| Formula | Symmetry | Functional | Remark | Magnetic moment per atom [μB/atom] |
|---|---|---|---|---|
| V2CrTl2Se6 | C2/m | r2SCAN | - | 0.55 |
| AgIn2O6H4 | P-1 | r2SCAN+rVV10 | - | 0.00 |
| ZrIn | Cmcm | PBEsol | - | 0.00 |
| schafarzikite (FeSb2O4) | - | BEEF-vdW | in its own antiferromagnetic order | 0.00 |
| C4H6MnN6O3 | P21/c | r2SCAN+rVV10 | - | 0.00 |
| PtPuH6 | R-3m | r2SCAN | - | 0.00 |
| Sn2PbHg3K6 | Cmcm | r2SCAN+rVV10 | - | 0.00 |
| TiWRuCo3 | R3m | PBEsol | doubtful | 0.04 |
| ordered K0.5Na0.5PuBr4 | P2/m | r2SCAN+rVV10 | - | 0.00 |
| hexagonal InGdO3 | - | HSE06 | the magnetic order is undecided | 0.47 |
| Zn2HgTe3 | Cmc21 | HSE06 | - | 0.00 |
| SnGa2Co2 | P-3m1 | r2SCAN | - | 0.00 |
| HgSe | Pm-3n | r2SCAN+rVV10 | - | 0.00 |
| ordered SrIn0.2Ga0.8 | P4/mmm | r2SCAN | - | 0.00 |
| Al3Fe2La | P6/mmm | r2SCAN | - | 0.92 |
| RuMn2Ra3O9 | R3m | r2SCAN+U | - | 0.00 |